First-principles data

compound, space group, system, method, result
Nb₂IrAu, No. 123, -, r²SCAN, reflectance at a wavelength of 450 nm 56 %; reflectance at a wavelength of 550 nm 57 %; reflectance at a wavelength of 633 nm 59 %; reflectance at a wavelength of 650 nm 60 %
VO₂, No. 87, at 600 K, r²SCAN+U, heat-carrier mean free path (median) 27 nm; median group velocity of heat-carrying phonons 4.1 km s⁻¹; median phonon lifetime (heat-carrying modes) 5.5 ps
BiO(NO₃), No. 14, (100) face, "HSE06, as a correction to r²SCAN+rVV10", surface HSE06 ionization potential 8.16 eV; surface hybrid-functional (HSE06) electron affinity at the most stable facet 4.19 eV
Na₂Sb(SO₄)F₃, No. 64, -, r²SCAN, G-modulus 15.7 GPa; E 41.1 GPa; Poisson ratio (ν) 0.31; density ρ 3.59 g/cc; bulk modulus 36.0 GPa; universal elastic anisotropy index 0.95
VFeNiPt, No. 119, -, r²SCAN, ρλ product along the least favorable axis 13.1 ×10⁻¹⁶ Ω m²; transport spin polarisation 29 %
NiTeSe₅, No. 1, -, r²SCAN+rVV10, density ρ 5.69 g/cc; formation energy ΔEcp relative to the most competing phases 48 meV atom⁻¹; cohesive energy per atom 3.10 eV per atom
Gd₄BiSbO₄, No. 123, 1 + 1 superlattice, optB88-vdW+U, electronic density of states near the Fermi level (within about 0.4 eV) 0.138 states/eV per atom; DOS spin polarization near EF -0.74 %; max. atomic spin moment ms 6.843 μ_B
Hf₆MoZn₅, No. 65, -, r²SCAN, interband part of Im ε(ω) at a photon energy of 0.5 eV 30; interband part of Im ε(ω) at a photon energy of 0.75 eV 22; interband part of Im ε(ω) at a photon energy of 1 eV 22; interband part of Im ε(ω) at a photon energy of 1.25 eV 25; interband part of Im ε(ω) at a photon energy of 1.5 eV 28; interband part of Im ε(ω) at a photon energy of 2 eV 25
Zr₂NbMoC₃, No. 160, on the lattice of Ta2NbMoC3, r²SCAN, "phonon resistivity ρph perpendicular to c at T = 300 K 29.39 uOhm cm; ρc (phonon-limited, 300 K) 157.4 uOhm cm; electron-phonon interaction constant lambda 0.530; 300 K electron mean free path 4.823 nm"
YMg4Pt5, P4/mmm, -, r²SCAN, B0 127 GPa
kesterite Cu₂ZnGeS₄, -, -, r²SCAN's bands fitted to HSE06's (with spin-orbit coupling), E_CBM − E_VBM of the bands used (HSE06+SOC) 1.91 eV
ScHfRuFe, F-43m, -, r²SCAN, electronic density of states near the Fermi level (within about 0.2 eV) 0.686 states/eV per atom; average electron speed at the Fermi level 4.479 10⁵ m/s